Simulation summary

At the r2SCAN+rVV10 level, InSbS2 in R-3m shows a magnetic moment per formula unit of 0.00 μB.
At the r2SCAN level, Pd4TlSb12 in Im-3 shows a magnetic moment per formula unit of 0.00 μB.
At the optB88-vdW level, Co4PtNi2Al in R-3m (remark: another spin order may be lower) shows a magnetic moment per formula unit of 6.53 μB.
At the PBE level, Mn6NiGe4 in R-3m (remark: another spin order may be lower) shows a magnetic moment per formula unit of 14.33 μB.
According to r2SCAN+D3, Ti2NbH2 in I4/mmm has a magnetic moment per formula unit of 0.00 μB.
At the r2SCAN level, GdZnSn in P63/mmc (remark: the magnetic order is undecided) shows a magnetic moment per formula unit of 7.64 μB.
According to MS0, NbVBr6 in P-31m (remark: another spin order may be lower) has a magnetic moment per formula unit of 2.0 μB.
According to r2SCAN+U, KMnI3 in Pnma has a magnetic moment per formula unit of 0.00 μB.
According to r2SCAN, CaTiAu2Sn2 in I-42d has a magnetic moment per formula unit of 0.00 μB.
At the PBEsol level, Mn2Cu3Ni3 in P4mm (remark: another spin order may be lower) shows a magnetic moment per formula unit of 9.02 μB.
At the r2SCAN+rVV10 level, NaCuMnTe2 in P3m1 shows a magnetic moment per formula unit of 0.00 μB.
According to PBE, alpha-MnSO4 (remark: other calculations of this phase find no net moment) has a magnetic moment per formula unit of 5.00 μB.